Simulation summary

Task: estimate the r²SCAN result for Pd5CaAs2 (Immm).
Answer: resistivity at 300 K (a) 92 μΩ cm, resistivity at 300 K (b) 63 μΩ cm and resistivity at 300 K (c) 73 μΩ cm

Q: What does r2SCAN with HSE06 band edges give for barium incorporated on the potassium sublattice in Bi4KF13 (I-4)?
A: The unpaired electrons (charge +1) is 0.00, the unpaired electrons (charge 0) is 1 and the unpaired electrons (charge -1) is 0.00.

Q: What does GGA-PBEsol give for the (010) surface of IrRhAl4 (C2/m) (3.6 Å film) (remark: doubtful)?
A: The density of states within about 0.2 eV of the Fermi level is 0.402 states/eV per atom.

Task: estimate the r2SCAN+SOC result for AlCl4 (P-1).
Answer: valence spin splitting 0.00 meV, valence spin splitting coefficient α 0.00 eV Å, conduction spin splitting 0.00 meV and conduction spin splitting coefficient α 0.00 eV Å

Q: What does r2SCAN+U give for monoclinic double perovskite MnNiLu2O6 (evaluated at temperature T = 600 K)?
A: The frequency below which heat is carried (50%) is 57 cm-1 and the frequency below which heat is carried (90%) is 229 cm-1.

Task: estimate the r2SCAN+rVV10 result for Bi2AgYS5 (Cmc21).
Answer: hole mass (along a) 0.55 m_e, hole mass (along c) 0.88 m_e and hole mass (along b) 13 m_e

Q: What does r²SCAN give for Cu5Ni6Ta (P2/m)?
A: The unscreened plasma energy of free electrons is 3.71 eV, the least unscreened plasma energy over polarisations is 2.97 eV, the lowest plasmon is 11.95 eV, the plasmonic quality −ε1/ε2 at 633 nm is 0.46, the sunlight absorbed by an opaque piece is 34 % and the daylight through a 10 nm film is 20 %.

Task: estimate the HSE result for magnesium incorporated on the scandium sublattice in MoSc6O12 (R-3).
Answer: transition level above valence band (+2/+1) 0.89 eV, transition level below conduction band (+2/+1) 2.91 eV, transition level above valence band (+1/-1) 1.14 eV and transition level below conduction band (+1/-1) 2.65 eV

Task: estimate the r²SCAN result for 193Ir Mössbauer spectroscopy of Ir2TiCaGe (I-4m2).
Answer: isomer shift against Ir metal (Ir) 1.77 mm/s

Task: estimate the r²SCAN result for IrRhLaP2 (P4/nmm).
Answer: bulk modulus 174 GPa

Task: estimate the HSE06+D3 result for chalcopyrite CdSiSb2.
Answer: calculated band gap 1.22 eV

Task: estimate the HSE result for CdMg5Te2SSe3 (Pmm2).
Answer: mean distance from Te to its 6 nearest neighbours 2.907 Å